Y2WCrSi2C (Cm, No. 8); r2SCAN meta-GGA; Curie temperature (Tc): 123 K; mean-field ordering temperature: 201 K; θ_CW: 201 K; total magnon bandwidth W_mag: 248 meV